First-principles data

Calculations on rhombohedral CdZn<sub>4</sub>S<sub>5</sub> [R3m, #160] with MACE-MPA-0 (machine-learned potential) yield a volume of the unit cell (hexagonal axes, 30 atoms) of 640.0 Å³ and a volume per atom of 21.33 Å³.

Calculations on Co4Al4SiGe [C2/m] with DFT (PBEsol) yield a unit cell volume of 258.2 Å³ and a number of atoms in the cell of 20.

Calculations on monoclinic NbOI<sub>2</sub> [C2, #5] with DFT-LDA (remark: doubtful) yield a unit-cell volume (16 atoms) of 412.6 Å³.

With GFN1-xTB (tight binding), we obtain for rhombohedral Al<sub>6</sub>GaP<sub>3</sub>As<sub>4</sub> [R3m, #160] a unit cell volume (hexagonal axes) of 912.3 Å³, a number of formula units Z of 3 and a volume per atom of 21.72 Å³.

With DFT (r2SCAN), we obtain for cubic Laves phase LuAl<sub>2</sub> [Fd-3m, #227] a cell volume V (24 atoms) of 457.0 Å³.

With hybrid DFT (HSE06), we obtain for orthorhombic Mg<sub>2</sub>SnO<sub>4</sub> [Cmc2<sub>1</sub>, #36] a unit-cell volume of 298.4 Å³ and a number of atoms in the cell of 28.

Calculations on hexagonal Pd<sub>4</sub>GeSi [P-6m2, #187] with DFT (r2SCAN) yield a unit-cell volume (6 atoms) of 87.41 Å³ and a volume per atom of 14.57 Å³.

Calculations on monoclinic Sc<sub>2</sub>InSe<sub>4</sub>Cl [C2/m, #12] with PET-OMat-S (machine-learned potential) yield a cell volume V of 360.0 Å³ and a number of atoms in the cell of 16.

With BEEF-vdW, we obtain for WCl6 [P-31m] a unit-cell volume (Z = 1) of 210.4 Å³.

With DFT (PBEsol), we obtain for cubic Al<sub>3</sub>InN<sub>4</sub> [P-43m, #215] a volume of the unit cell (8 atoms) of 92.67 Å³.

Calculations on monoclinic CaLaZnTaO<sub>6</sub> [Cm, #8] with hybrid DFT (HSE06) yield a volume of the conventional unit cell (Z = 2) of 250.5 Å³.

With DFT (r2SCAN), we obtain for trigonal Rb<sub>3</sub>LiCr<sub>2</sub>O<sub>8</sub> [P-3m1, #164] a unit cell volume (14 atoms) of 226.5 Å³.

With DFT (r2SCAN), we obtain for tetragonal LuBi<sub>2</sub>O<sub>4</sub>I [P4/mmm, #123] a volume of the conventional unit cell of 145.8 Å³ and a number of formula units Z of 1.

With DFT (r2SCAN), we obtain for trigonal Ta<sub>6</sub>Au<sub>5</sub>C<sub>4</sub> [P-3m1, #164] a conventional cell volume (15 atoms) of 218.4 Å³ and a volume per atom of 14.56 Å³.

Calculations on rhombohedral MgAcGeBr [R-3m, #166] with r²SCAN+D3(BJ)-ATM yield a volume of the unit cell (hexagonal axes) of 739.5 Å³ and a number of atoms in the cell of 24.

With DFT (PBEsol), we obtain for Cr5B3 [I4/mcm] a unit cell volume of 285.6 Å³, a number of formula units Z of 4 and a volume per atom of 8.925 Å³.

Calculations on CdTe with TPSS yield a cell volume V of 288.7 Å³, a number of formula units Z of 4 and a volume per atom of 36.09 Å³.

Calculations on rhombohedral Sr(BH<sub>4</sub>)<sub>2</sub> [R-3, #148] with DFT (r2SCAN) yield a cell volume (hexagonal axes) of 336.9 Å³ and a number of atoms in the cell of 33.

Calculations on cubic NbV<sub>4</sub>Rh [F-43m, #216] with r²SCAN+rVV10 yield a unit cell volume of 338.5 Å³ and a number of atoms in the cell of 24.

Calculations on tetragonal CaAl<sub>2</sub>S<sub>4</sub> [I422, #97] with DFT (r2SCAN) yield a unit cell volume of 308.3 Å³, a number of atoms in the cell of 14 and a volume per atom of 22.02 Å³.

Calculations on tetragonal Mn<sub>4</sub>Rh<sub>2</sub>IrGa [I-4m2, #119] with DFT (r2SCAN) yield a unit cell volume (Z = 2) of 222.7 Å³.

Calculations on monoclinic Co<sub>5</sub>Pt<sub>2</sub> [C2/m, #12] with DFT (r2SCAN) yield a volume of the unit cell of 171.9 Å³ and a number of formula units Z of 2.

With r²SCAN+rVV10, we obtain for tetragonal Ta<sub>2</sub>Co<sub>2</sub>InSb [P-4m2, #115] a unit cell volume of 102.5 Å³ and a number of formula units Z of 1.

With EAM (force field), we obtain for tetragonal Ti<sub>2</sub>MoCo [P4/mmm, #123] a unit cell volume (4 atoms) of 62.26 Å³.